Simulation summary

formula, space group, theory, result
SnC, P63mc, AM05, unit cell volume (Z = 6) 195.3 Å³
trigonal NiRhF₆, "P312, no. 149", r²SCAN, volume of the conventional unit cell 90.31 Å³; number of formula units Z 1; volume per atom 11.29 Å³
SbBN2, P-3m1, rev-vdW-DF2, cell volume V 112.4 Å³; number of formula units Z 2
Y2Ni5B4, C2/m, r²SCAN, volume of the conventional unit cell 259.2 Å³; number of atoms in the cell 22
tetragonal SrLaAu₄Sn₄, "P4mm, no. 99", PBEsol, volume of the conventional unit cell (Z = 1) 242.0 Å³
Ca3AsN, Pm-3m, r²SCAN+rVV10, cell volume V (Z = 1) 105.3 Å³; volume per atom 21.07 Å³
SiPH6I, R3m, r²SCAN+D4, "unit cell volume (hexagonal axes, 27 atoms) 496.0 Å³"
monoclinic RaBaTiTcO₆, "Cm, no. 8", r²SCAN+rVV10, unit-cell volume (Z = 4) 526.4 Å³